DFT results

* La₂Zn₅Ga₃ in P-4m2, tetragonal: DFT (r2SCAN) conventional cell volume 195.1 Å³, number of formula units Z 1, volume per atom 19.51 Å³
* KLuSe2 in R-3m: DFT (r2SCAN) conventional cell volume (hexagonal axes, 12 atoms) 334.3 Å³
* Cs₂KCo₃F₉ in P6₃/mmc, hexagonal: PBE+U volume of the unit cell 476.7 Å³, number of formula units Z 2, volume per atom 15.89 Å³
* LaMg₃N₃ in I4₁32, cubic: DFT (r2SCAN) cell volume V 833.3 Å³, number of atoms in the cell 56
* NaRhSe₂ in R-3m, rhombohedral: DFT (PBEsol) unit cell volume (hexagonal axes, 12 atoms) 241.3 Å³
* BaSn₃S₄ in Pm, monoclinic: HSE06+D3 unit cell volume 200.1 Å³, number of atoms in the cell 8, volume per atom 25.01 Å³
* NbCrGaC in P-6m2, hexagonal: DFT (r2SCAN) unit-cell volume (8 atoms) 105.0 Å³
* fluorite-type SnO₂: DFT (PBE) cell volume (Z = 4) 140.8 Å³, volume per atom 11.73 Å³